Computed values

C₁₂H₁₂Cl₄Cu₂N₆ (C2/c); r2SCAN+rVV10 shifted to the HSE06 gap; refractive index in the long-wavelength limit: 1.85; ion-clamped dielectric constant: 3.41; real refractive index (589 nm): 1.91; birefringence Δn at long wavelengths: 0.318; birefringence (λ = 589 nm): 0.371; Abbe number (νd): 15
Ag₂Ga₂Se₃S (C2), N-for-S substitution (N_S), in the growth environment that most promotes this defect; r2SCAN with HSE06 band edges; E_form at the VBM (q = +1): 3.35 eV; E_form at the VBM (q = 0): 2.67 eV; E_form at the VBM (q = -1): 3.20 eV
Cs₂MgV₃F₁₂ (C2/m); r2SCAN+U; first-neighbor distance r(V–F): 1.92 Å; first-neighbor distance r(Mg–F): 1.97 Å; first-neighbor distance r(Cs–F): 3.14 Å
Y₃CTe₂ (C2/c); r2SCAN+rVV10; ρλ product along the least favorable axis: 50.2 ×10⁻¹⁶ Ω m²
Rb₃LuSb₂O₆ (P3̄m1); DFT (r2SCAN); atomic volume: 20 Å^3/atom
Sr₄Te₃ (R3̄m), under 1 GPa pressure; LC-ωPBE; atomic volume: 39 Å^3/atom
K₃CaNp₂O₉ (P3̄m1); hybrid DFT (HSE06); magnitude of the largest Np magnetic moment within atomic spheres: 0.98 μ_B
NbMn₄Pt (F4̄3m); DFT (r2SCAN); imaginary dielectric function ε2 (interband only) at 3 eV: 21; imaginary dielectric function ε2 (interband only) at 5 eV: 11
NbRh4Al (F-43m); hybrid DFT (HSE06) (remark: without LO-TO splitting); highest-frequency Γ mode without LO–TO splitting: 364 1/cm
In₃Ga₃SSe₅ (Cm), +0.5% equibiaxial strain in (001); HSE06+D3(BJ); calculated VBM–CBM gap: 1.5 eV
Mg₄Sb₂O₉ (P3̄c1), (101̄0) slab; r2SCAN+rVV10; surface energy: 1.7 J/m^2
Ca₂YRh₉ (R3̄m); DFT (r2SCAN); incompressibility: 157 GPa
Ca₅In₂P₆ (Pbam); DFT (r2SCAN); root-mean-square displacement of Ca along one axis at 0 K: 0.053 Å; root-mean-square displacement of In along one axis at 0 K: 0.040 Å; root-mean-square displacement of P along one axis at 0 K: 0.053 Å
Ni₂Rh (C2/c); DFT (r2SCAN); EFG tensor eigenvalue Vzz for Rh: -1.64 ×10²¹ V/m²; asymmetry parameter of the electric field gradient at Rh: 0.16
LaScN₂ (Cmmm), in the YScN₂ lattice; MS0; DOS within ~0.4 eV of EF: 0.125 states/eV per atom
Ir(111) on a CaWO₄(112) (scheelite type) substrate; r2SCAN+rVV10; equilibrium interfacial distance d0: 1.93 Å